Calculated properties

When Ba3MgO (Pm-3m) (+1% biaxial strain in the (001) plane) is calculated with optB88-vdW, the volume per atom is 34 Å³ per atom. When Bi8Ti4O21 (C2) is calculated with r²SCAN shifted to the HSE06 gap, the static refractive index n(0) is 2.40, the clamped-ion dielectric permittivity ε(∞) is 5.76, the refractive index at 589 nm is 2.51, the birefringence Δn at long wavelengths is 0.057, the 589 nm birefringence is 0.077 and the Abbe number is 15. We ran r2SCAN meta-GGA on Sc3Cu2Ga (P-3m1) and found that its free-carrier plasma energy without interband screening is 3.76 eV, its lowest principal unscreened plasma frequency is 3.62 eV, its energy of the lowest plasmon mode is 13.48 eV, its fraction of incident sunlight absorbed by an opaque specimen is 48 %, its visible light transmittance of a 10 nm film is 36 % and its width of the hyperbolic region is 0.00 eV. We ran r2SCAN meta-GGA on spinel zinc gallate and found that its centroid of the Zn-projected phonon DOS is 193 1/cm, its centroid of the Ga-projected phonon DOS is 241 1/cm and its centroid of the O-projected phonon DOS is 482 1/cm. We ran r2SCAN meta-GGA on Cu3Ga3SiSe8 (P-4) and found that its r2SCAN band gap without spin-orbit coupling is 1.21 eV. We ran r²SCAN+rVV10 on Ho2(CO3)(OH)4 (P2_1/c) and found that its closest H–O contact distance is 0.96 Å, its closest C–O contact distance is 1.27 Å and its closest Ho–O contact distance is 2.21 Å. When NdPmBr3 (C2/m) is calculated with r²SCAN+rVV10, the closest Nd–Br contact distance is 2.92 Å and the closest Pm–Br contact distance is 2.96 Å. When NdScNpO6 (P-31c) is calculated with r2SCAN meta-GGA (remark: 4f levels left out), the theoretical min. direct gap is 2.16 eV and the theoretical SOC-corrected band gap is 1.84 eV. We ran r²SCAN+rVV10 with HSE06 band edges on the V_Ag defect in Ag2CdSiSe4 (I-42m) and found that its (0/−1) charge transition level above the VBM is 0.10 eV and its (0/−1) charge transition level below the CBM is 1.30 eV. We ran r2SCAN meta-GGA on MoAgSi2 (P4/nmm) and found that its volume per atom is 14 Å³ per atom. We ran PBEsol+SOC on BaSrCoNiO6 (F-43m) and found that its electronic density of states near the Fermi level (within about 0.2 eV) is 0.774 states/eV per atom, its largest local spin magnetic moment μ_spin is 1.767 μ_B and its maximum on-site orbital magnetic moment (absolute value) is 0.079 μ_B. When CrFeCo2 (P4/mmm) is calculated with r²SCAN+SOC, the spin contribution to the magnetization is 0.47 T.